Q: What does r²SCAN give for Al2Ga3InN6 (C222, orthorhombic)?
A: The enthalpy of formation is -0.84 eV atom⁻¹.

Task: estimate the HSE result for sodium digermanate (P21/c, monoclinic).
Answer: enthalpy of formation -1.80 eV atom⁻¹

Q: What does r²SCAN give for Al8Au4BaSi (P4mm, tetragonal)?
A: The avg. Bader charge (Ba) is 1.21 e, the avg. Bader charge (Au) is -3.37 e, the avg. Bader charge (Al) is 1.77 e and the avg. Bader charge (Si) is -1.90 e.

Q: What does r²SCAN+rVV10 give for Fm-3m Xe (100) on Immm CsS (011)?
A: The separation work is 0.111 J m-2, the shortest interatomic distance across the interface is 4.02 Å and the interfacial dipole shift is 0.0906 eV.

Task: estimate the r²SCAN+U result for CrGaCdO4 (Imma, orthorhombic).
Answer: largest sphere-integrated spin magnetic moment 2.49 μ_B and energy of the lowest competing magnetic order relative to the lowest altermagnetic order -12 meV per magnetic atom

Q: What does rVV10 give for neutral antisite vanadium on the Hf sublattice in Ga2V3HfN2 (P3m1, trigonal) (periodic cell with 32 atoms)?
A: The N(E) within ~0.4 eV of EF is 0.721 states/eV per atom.

Q: What does r²SCAN with HSE06 band edges give for interstitial Si in Ga4SiO8 (C2/m) (in the growth that favours it most)?
A: The formation energy in the +1 charge state with the Fermi level at the valence band maximum is 1.80 eV, the formation energy in the 0 charge state with the Fermi level at the valence band maximum is 5.38 eV and the formation energy in the -1 charge state with the Fermi level at the valence band maximum is 9.97 eV.

Q: What does r²SCAN give for ZnCuRuMg (Pmmm, orthorhombic)?
A: The Drude plasma energy ħΩ_p is 4.67 eV, the rms band velocity at the Fermi level is 5.27 ×10⁵ m/s, the product of resistivity and mean free path is 12.8 ×10⁻¹⁶ Ω m², the minimum unscreened plasma frequency is 3.34 eV, the largest principal value of ωp is 5.60 eV and the electrical resistivity times electron mean free path (ρ·λ) for transport along the best axis is 9.77 ×10⁻¹⁶ Ω m².